Computed values

Sc$_7$C$_5$ (space group C2/m) | r2SCAN meta-GGA | E$_f$ -0.55 eV per atom
Ca$_7$H$_{12}$Cl$_2$ (space group P$\bar{6}$) | r2SCAN meta-GGA | strongest IR peak position 779 1/cm | intensity of the strongest infrared line 9098 km/mol | total infrared absorption intensity 35589 km/mol | frequency of the highest polar LO mode 1158 1/cm
hexagonal digallium trisulfide | r2SCAN meta-GGA | axial strain ε$_a$ (%) at a volume strain of 1% 0.41 | percent expansion of the c axis for 1% volume expansion 0.18
Sr$_2$Cr$_2$O$_7$ (space group P$\bar{1}$) | r2SCAN+U | per-atom electron population of the occupied Cr(3d) states 3.9 | VBM-referenced center of mass of the occupied Cr 3d partial DOS -4.86 eV | per-atom electron population of the occupied O(2p) states 4.9 | VBM-referenced center of mass of the occupied O 2p partial DOS -3.95 eV